Computed values

When Zr2Ag3 (P4/nmm) is calculated with r2SCAN meta-GGA, the bulk modulus K is 119 GPa.
We ran r2SCAN+U+rVV10 shifted to the HSE06 gap on NiMn(OH)2Cl2 (P3m1) and found that its n⊥c (λ = 589 nm) is 1.86 and its real part of the refractive index for E ∥ c at 589 nm is 1.85.
When BaSrGaNbO6 (F-43m) (superlattice period 1 + 1) is calculated with SevenNet-0 (machine-learned potential), the mean atomic volume is 13.3 Å^3/atom.
We ran r2SCAN meta-GGA on CrIrSi2 (P21/c) and found that its total magnetic moment per atom is 0.00 μB/atom.
When Ca3Ni7Zn2 (R-3m) is calculated with r2SCAN meta-GGA, the optical dielectric constant (real part, 633 nm) is -6.8 and the imaginary permittivity ε″ at 633 nm is 16.
We ran r2SCAN+rVV10 on TmMg (110)/Zn2SnO4 (001) [spinel (100)] (remark: this method failed a lab check: work of separation) and found that its work of separation per unit area is 3.51 J m⁻².
We ran r2SCAN meta-GGA on In3NAsSb (P3m1) (+0.5% uniaxial deformation along [1-100]) (remark: doubtful) and found that its resistivity ρ at 300 K is 106.4 micro-ohm cm.
When Hg3FeS4 (Pmm2) is calculated with r2SCAN meta-GGA, the ΔEf is -0.27 eV/atom.